Calculations on GeIrSe (space group P21/c, monoclinic) with r²SCAN+rVV10 yield an electron band mass of 1.22 m₀.

With r²SCAN+D3(BJ), we obtain for wurtzite AlN (space group P63mc) (+1.5% uniaxial strain along [1-100]) an electron band mass of 0.31 m₀.

With DFT (LDA), we obtain for antifluorite Li2Te an electron band mass of 0.36 m₀.

Calculations on HfSiC2 (space group R3m) (+1.2% biaxial strain in the (0001) plane) with SCAN (remark: doubtful) yield an electron band mass of 0.53 m₀.

Calculations on BAlP2 (space group P-4m2) with DFT (PBE) (remark: doubtful) yield an electron band mass of 0.46 m₀.

With DFT (PBE), we obtain for LuInGa2O6 (space group P-3m1, trigonal) (fixed ScInGa2O6 cell) an electron band mass of 0.26 m₀.

Calculations on AgNO3 (space group R-3c, rhombohedral) (fixed NaNO3 cell) with PBE+D3 (remark: doubtful) yield an electron band mass of 2.25 m₀.

Calculations on alpha-CaF2 ((111) plane strained biaxially by +2%, remaining dimensions unchanged) with GLLB-SC yield an electron band mass of 0.62 m₀.

Calculations on KLaO2 (space group R-3m, rhombohedral) with PBEsol+D3(BJ) yield an electron band mass of 0.83 m₀.

Calculations on RbCuS2 (space group Cmcm, orthorhombic) with DFT (r2SCAN) yield an electron band mass of 0.75 m₀.

Calculations on Al3PAs2 (space group P3m1) (+2% biaxial strain in the (10-10) plane, other dimensions held) with DFT (PBEsol) (remark: doubtful) yield an electron band mass of 0.33 m₀.

With DFT (PBE), we obtain for rocksalt LiBr an electron band mass of 0.35 m₀.

Calculations on AgHg2AsI2 (space group I-42d) with r²SCAN+D4 yield an electron band mass of 0.11 m₀.

Experiment gives RbI (phase not stated) an electron mass of 0.72 m_e (polaron mass, at 5 K or lower, cyclotron resonance). With DFT (PBEsol), we obtain for B2 RbI an electron band mass of 0.27 m₀.

Calculations on ZnSnTeO6 (space group P312, trigonal) with DFT (r2SCAN) yield an electron band mass of 0.27 m₀.

With GFN1-xTB (tight binding), we obtain for WMo3S8 (space group Pmm2) (remark: doubtful: it relaxed to a cell whose proportions differ from the given one's by over 8%) an electron band mass of 0.83 m₀.

Calculations on Rb2PtC2 (space group P-3m1, trigonal) (under biaxial strain of +3% in the (0001) plane) with DFT (PBEsol) yield an electron band mass of 0.26 m₀.

Calculations on Zn2STe (space group P3m1, trigonal) (P = 1 GPa) with DFT (PBEsol) (remark: doubtful: the gap is so narrow that the bands may be inverted) yield an electron band mass of 0.12 m₀.

Calculations on LiBeSb (space group P63mc, hexagonal) with DFT (r2SCAN) yield an electron band mass of 0.36 m₀.

With DFT (LDA), we obtain for SnPtS4 (space group P-3m1, trigonal) (under biaxial strain of +1% in the (0001) plane) (remark: doubtful: the gap is so narrow that the bands may be inverted) an electron band mass of 0.37 m₀.

Calculations on K2LuScS4 (space group P2/c) with DFT (r2SCAN) yield an electron band mass of 0.73 m₀.

Calculations on tetragonal Na3PS4 (space group P-421c) with r²SCAN+D3(BJ) yield an electron band mass of 0.64 m₀.

Calculations on Mg3ZnO4 (space group Imm2, orthorhombic) with DFT (PBEsol) yield an electron band mass of 0.30 m₀.

Calculations on InAlSb2 (space group P3m1, trigonal) with DFT (PBEsol) yield an electron band mass of 0.04 m₀.